First-principles data

r2SCAN+U predicts that orthorhombic lithium chromate(V) (P2_12_12_1) has an isochoric specific heat at 298 K of 1.04 J/(g K).
r2SCAN+rVV10 gives SrAg2SnSe2S2 (C2) an isochoric specific heat at 298 K of 0.295 J/(g K).
DFT-r2SCAN predicts that parakeldyshite (Na2ZrSi2O7) (P-1) has an isochoric specific heat at 298 K of 0.691 J/(g K).
DFT-r2SCAN predicts that monoclinic Ba2Zn2As2O (C2/m) has an isochoric specific heat at 298 K of 0.290 J/(g K).
r2SCAN+U+rVV10 gives hexagonal CsVI3 (P6_3/mmc) an isochoric specific heat at 298 K of 0.216 J/(g K).
r2SCAN+U gives monoclinic YCoF5 (C2/c) an isochoric specific heat at 298 K of 0.620 J/(g K).
r2SCAN+U predicts that MgV4O10 (P-1) has an isochoric specific heat at 298 K of 0.689 J/(g K).
r2SCAN+rVV10 predicts that ZrGeTe4 (Cmc21) has an isochoric specific heat at 298 K of 0.214 J/(g K).
r2SCAN+rVV10 gives triclinic KAlH4P4O14 (P-1) an isochoric specific heat at 298 K of 0.784 J/(g K).